Calculated properties

Calculations on epsilon-FeSi [P213] (compare: elements) with RPBE yield a GGA-RPBE atomic volume of 11.20 Å³ per atom, a ΔE_f (RPBE) of -0.443 eV/atom and a largest atomic magnetic moment calculated with the RPBE functional of 0.00 Bohr magnetons. In experiments on FeSi (P213), the formation enthalpy is -19 kcal/mol (298 K).
Calculations on Mg₈Sc₁₅AlO₃₂ [R3̄m, no. 166] (compare: mixture) with RPBE yield a GGA-RPBE atomic volume of 12.36 Å³ per atom and a ΔE_f (RPBE) of -3.075 eV/atom.